Compound  Symmetry  Case  Functional  Remark  Result
As$_{2}$Te$_{2}$S  P-1, #2  -  r2SCAN + SOC  The undoped crystal's own electrons and holes change the coefficient by 10 μV/K or more up to 10¹⁹ per cm³ at 600 K and up to 10²⁰ at 900 K, and the second set's often at heavier doping and lower temperature too. Those values, of which some even have their sign reversed, hang on the gap, and on giving electrons and holes the same relaxation time. r2SCAN usually makes a gap too narrow. HSE06 gives these bands a gap of 0.74 eV  Seebeck coefficient at zero doping and T = 300 K -381 uV/K; Seebeck coefficient at zero doping and T = 600 K -251 uV/K; Seebeck coefficient at zero doping and T = 900 K -213 uV/K
K$_{2}$ThCl$_{6}$  P2$_{1}$/c, #14  -  r2SCAN+rVV10  -  energy offset between the first and second valence bands 0.00 eV
ZrZnIn  Cmmm, #65  -  r2SCAN  -  Zr-site V$_{zz}$ 4.39 ×10²¹ V/m²; zirconium electric field gradient (EFG) asymmetry parameter 0.91; absolute value of the nuclear quadrupole coupling constant of zirconium 18.7 MHz; highest NQR transition frequency for Zr 5.02 MHz; In-site V$_{zz}$ 12.5 ×10²¹ V/m²; indium electric field gradient (EFG) asymmetry parameter 0.91
NbRuSi$_{2}$  P4/nmm, #129  -  HSE06  -  lowest Γ-point phonon frequency excluding acoustic modes (imaginary reported as negative) 119.3 cm^-1
SrNiCoSn$_{2}$  P4/nmm, #129  -1% biaxial strain in the (001) plane  CHGNet 0.3.0 (machine-learned potential)  -  strain energy E$_{s}$ 1.101 meV per atom; direction-averaged in-plane stress σ$_{ip}$ (positive for tension) -0.807 GPa
MnV$_{2}$O$_{5}$  Cmcm, #63  -  r2SCAN+U  -  average manganese spin moment with its induced spin polarisation included 5 μB; average vanadium spin moment with its induced spin polarisation included 1 μB
YInBi$_{2}$  P4/mmm, #123  (110) surface plane, 8.8 Å film  r2SCAN  -  work function Φ 3.78 eV
Pt6Cu5Sb  -  (001) film, about 12 Å thick (on the ordered crystal's own axes), with Ni for the outermost Cu  r2SCAN  -  total magnetic moment per atom 0.19 Bohr magnetons per atom
BaGaAlTe4  P4/nbm  (100) surface  r2SCAN  on (100), next to Ga and Te  E$_{ads}$(dissociated H$_{2}$, adjacent fragments, r2SCAN) 0.94 eV
Ca2OI2  Ibam  -  r2SCAN+rVV10  -  average volume per atom 29.0 Å^3/atom
BaZn$_{2}$Ge$_{2}$  I4/mmm, #139  -  r2SCAN  -  450 nm reflectance 55 %; 550 nm reflectance 51 %; 633 nm reflectance 53 %; 650 nm reflectance 53 %
TiSi$_{2}$(111) [Fddd]/RuGa$_{2}$(111) [Fddd] interface  -  -  r2SCAN+rVV10  this method failed a lab check: work of separation  work per unit area to separate the interface into two free surfaces 3.60 J m-2